{"compound": "CsLu(SeO4)2", "space_group": "P-3, No. 147", "method": "r²SCAN", "energy above the convex hull [meV per atom]": 0.0, "cohesive energy of the solid [eV/atom]": 4.42, "calculated density [g/cc]": 4.40}